DFT results

With DFT-r2SCAN, we obtain for cubic calcium metatantalate (remark: no self-trapped carrier was found) a self-trapping energy EST for electrons of 0.00 eV.
Calculations on RbBi3O4I2 [Amm2] with DFT-r2SCAN (remark: no self-trapped carrier was found) yield a self-trapping energy EST for electrons of 0.00 eV and an EST (electron localised on a metal or metalloid) of 0.00 eV.